Calculated properties

Within r²SCAN+rVV10, Bi$_2$Ni in C2/m is found to have a ρ$_{calc}$ of 11.22 g/cm^3, an energy relative to competing phases of 2 meV atom⁻¹, a cohesive energy per atom of 3.33 eV per atom and a D(E$_F$) of 0.46 per eV per atom.
Within r²SCAN+U, Fe$_6$O$_7$Zn in P$\bar{6}$ is found to have a maximum local moment m$_{max}$ of 3.31 Bohr magnetons, a net magnetization of 0.00 T and a lowest energy among non-FM spin configurations, referenced to FM of -50 meV per magnetic atom.